crystal; space group; case; functional; remark; result
monoclinic zirconia; P21/c, #14; calcium on the zirconium site paired with aluminum on the zirconium site; DFT-HSE06; -; binding energy (positive if they attract) (Al_Zr(-1) + Ca_Zr(-2) → Al_Zr–Ca_Zr(-3)) 0.02 eV
zinc-blende gallium arsenide; -; tellurium on the arsenic site paired with beryllium on the gallium site; DFT-HSE06; -; "binding energy (positive if they attract) (Fermi level at the valence band's top) 0.48 eV; binding energy (positive if they attract) (Fermi level at mid-gap) 0.48 eV; binding energy (positive if they attract) (Fermi level at the conduction band's bottom) 0.48 eV; binding energy (positive if they attract) (between neutral defects) 1.83 eV"
anatase titanium dioxide; I41/amd, #141; nitrogen on the oxygen site paired with fluorine on the oxygen site; DFT-HSE06; "F_O–N_O(+8) may not be converged; the host may rearrange around N_O(+7); N_O(+7) may not be converged"; binding energy (positive if they attract) (F_O(+1) + N_O(+7) → F_O–N_O(+8)) -1.38 eV
hexagonal boron nitride; -; antisite nitrogen on the boron sublattice paired with aluminum on the boron site; DFT-HSE06; N_B(+2) may not be converged; binding energy (positive if they attract) (Al_B(0) + N_B(+2) → Al_B–N_B(+2)) 0.94 eV
hafnium oxide (HfO2); Pca21, #29; silicon on the hafnium site paired with lanthanum on the hafnium site; DFT-r2SCAN; some electrons of La_Hf–Si_Hf(-3) may be the host's own; binding energy (positive if they attract) (La_Hf(-1) + Si_Hf(-2) → La_Hf–Si_Hf(-3)) 0.15 eV
IGZO (InGaZnO4); P2/m, #10; hafnium on the indium site paired with aluminum on the zinc site, ordered alloy structure; DFT-HSE06; -; "binding energy (positive if they attract) (Fermi level at the valence band's top) -0.19 eV; binding energy (positive if they attract) (Fermi level at mid-gap) -0.19 eV; binding energy (positive if they attract) (Fermi level at the conduction band's bottom) -0.19 eV; binding energy (positive if they attract) (between neutral defects) -0.19 eV"
α-gallium nitride; -; hydrogen at an interstitial site paired with beryllium on the gallium site; DFT-HSE06; -; binding energy (positive if they attract) (Be_Ga(-1) + H_i(+1) → Be_Ga–H_i(0)) 1.82 eV
diamond cubic Si; Fd-3m; Ga on Si's site next to interstitial Si; DFT-HSE06; Ga_Si–Si_i(+1) has rearranged away from the named sites; "binding energy (positive if they attract) (Fermi level at the valence band's top) 1.76 eV; binding energy (positive if they attract) (Fermi level at mid-gap) 1.76 eV; binding energy (positive if they attract) (Fermi level at the conduction band's bottom) 0.74 eV; binding energy (positive if they attract) (between neutral defects) 1.93 eV"
bixbyite yttrium oxide; -; oxygen vacancy paired with hafnium on the yttrium site; DFT-r2SCAN; -; "binding energy (positive if they attract) (Hf_Y(+1) + v_O(+2) → Hf_Y–v_O(+3)) -0.43 eV; binding energy (positive if they attract) (Hf_Y(+1) + v_O(+1) → Hf_Y–v_O(+2)) -0.27 eV; binding energy (positive if they attract) (Hf_Y(+1) + v_O(0) → Hf_Y–v_O(+1)) 0.11 eV; binding energy (positive if they attract) (Hf_Y(0) + v_O(0) → Hf_Y–v_O(0)) 0.27 eV; binding energy (positive if they attract) (Hf_Y(0) + v_O(-1) → Hf_Y–v_O(-1)) 0.20 eV; binding energy (positive if they attract) (Hf_Y(-1) + v_O(-1) → Hf_Y–v_O(-2)) 0.28 eV"
alpha-quartz silica; -; carbon on the oxygen site paired with arsenic on the silicon site; DFT-HSE06; "As_Si–C_O(+4) may not be converged; As_Si–C_O can rearrange into a lower defect; the host may rearrange around As_Si–C_O(+4)"; binding energy (positive if they attract) (As_Si(+1) + C_O(+2) + h⁺ → As_Si–C_O(+4)) 0.05 eV
rutile germanium dioxide; -; antimony on the germanium site paired with arsenic on the germanium site; PBE0; -; "binding energy (positive if they attract) (As_Ge(+1) + Sb_Ge(+1) → As_Ge–Sb_Ge(+2)) -0.33 eV; binding energy (positive if they attract) (As_Ge(-1) + Sb_Ge(+1) → As_Ge–Sb_Ge(0)) 0.47 eV"
A-lanthanum oxide; -; oxygen interstitial paired with germanium on the lanthanum site; DFT-r2SCAN; "some electrons of Ge_La–O_i(-5) may be the host's own; the host may rearrange around Ge_La–O_i(-5)"; binding energy (positive if they attract) (Ge_La(-3) + O_i(-2) → Ge_La–O_i(-5)) -0.14 eV